{"formula": "KAlSe2", "sg": "I-42d", "xc": "HSE06", "ρ [g/cm^3]": 3.199, "average nearest-neighbor distance [angstrom]": 2.612, "cell length a [angstrom]": 7.190, "c lattice constant [angstrom]": 8.997, "average Al-site bond length (4 nearest neighbors) [angstrom]": 2.394}
{"formula": "AlSc4InN6", "sg": "P3m1", "xc": "r2SCAN", "ρ [g/cm^3]": 5.070, "average nearest-neighbor distance [angstrom]": 2.211, "cell length a [angstrom]": 3.154, "c lattice constant [angstrom]": 15.42, "average Al-site bond length (6 nearest neighbors) [angstrom]": 2.134}